{"formula": "wurtzite MgTe", "case": "(20-21) slab", "xc": "r2SCAN+rVV10", "remark": "perhaps lowered by a distortion", "E_surf [J/m^2]": 0.58}
{"formula": "PtPSCl", "sg": "Pc", "case": "(20-1) surface", "xc": "r2SCAN", "E_surf [J/m^2]": 0.53}
{"formula": "monoclinic ReOsGaAl2Si", "sg": "C2", "case": "(110) slab", "xc": "r2SCAN", "remark": "may be polar", "E_surf [J/m^2]": 2.20}
{"formula": "rhombohedral La6Ni6P16S", "sg": "R3m", "case": "(13-41) slab, spin-unpolarized", "xc": "r2SCAN", "E_surf [J/m^2]": 1.12}
{"formula": "rhombohedral La2Ni7", "sg": "R-3m", "case": "(0001) slab, half a layer of Ni termination above La", "xc": "r2SCAN", "E_surf [J/m^2]": 1.12}
{"formula": "rock-salt SrTe", "case": "(100) slab, SrTe termination above SrTe", "xc": "r2SCAN+rVV10", "E_surf [J/m^2]": 0.43}
{"formula": "Mg2VN3", "sg": "Cmc21", "case": "(010) surface", "xc": "r2SCAN+rVV10", "E_surf [J/m^2]": 1.88}
{"formula": "cubic Zr3Ag", "sg": "Pm-3m", "case": "(110) slab", "xc": "r2SCAN+rVV10", "E_surf [J/m^2]": 1.90}